Computed values

CaNiAl9 (space group P63/mmc) by r²SCAN → mean net atomic charge of Ca from Bader analysis 1.37 e, mean net atomic charge of Ni from Bader analysis -4.35 e, mean net atomic charge of Al from Bader analysis 0.33 e
tetragonal Y2Pd3GaSn4 (space group #115) by r²SCAN → mean net atomic charge of Y from Bader analysis 1.74 e, mean net atomic charge of Pd from Bader analysis -1.04 e, mean net atomic charge of Ga from Bader analysis 0.01 e, mean net atomic charge of Sn from Bader analysis -0.09 e
triclinic C7H10I2N2OSe (space group #2) by r²SCAN+rVV10 → mean net atomic charge of C from Bader analysis 0.41 e, mean net atomic charge of H from Bader analysis 0.13 e, mean net atomic charge of O from Bader analysis -1.26 e, mean net atomic charge of N from Bader analysis -1.34 e, mean net atomic charge of Se from Bader analysis 0.10 e, mean net atomic charge of I from Bader analysis -0.17 e
LiHI3 (space group P-1) by r²SCAN+rVV10 → mean net atomic charge of Li from Bader analysis 0.90 e, mean net atomic charge of H from Bader analysis 0.01 e, mean net atomic charge of I from Bader analysis -0.30 e